DFT results

| Compound | Symmetry | Case | Method | Surface ionization potential [eV] |
|---|---|---|---|---|
| Hf2Pt2InSb(112) surface | #122 | terminated by InSb over 2 Pt, from the bulk band edges | HSE06 | 4.78 |
| Ca4GaNbO8(10-1) surface | #14 | terminated by NbO2 over Ca, from the bulk band edges | HSE06 | 7.12 |
| Na3CdBiO(130) surface | #63 | - | r²SCAN+rVV10 | 2.56 |
| C10H12Br10S8(010) surface | #2 | terminated by 2 H over S, from the bulk band edges | r²SCAN+rVV10 | 5.68 |